Computed values

According to DFT-r2SCAN, the (310) surface of Ag3Se4Cl [C2] has a surface energy γ of 0.16 J/m^2.
Measurements on GeO2 (rutile, P42/mnm) find a band gap of 4.68 eV. According to DFT-HSE06, GeO2 [Cc, no. 9] has a calculated min. direct gap of 5.588 eV.
At the r2SCAN+rVV10 level, barium cobalt plutonium selenide (BaCoPuSe3) [Cmcm, no. 63] shows a g(EF) of 0.039 per eV per atom.
At the r2SCAN+rVV10 with HSE06 band edges level, P63/mmc InGaO3(11-20) on Fm-3m AgBr(100) shows a valence band offset (film relative to the substrate) of -1.26 eV and a conduction band offset (film relative to the substrate) of 0.0933 eV.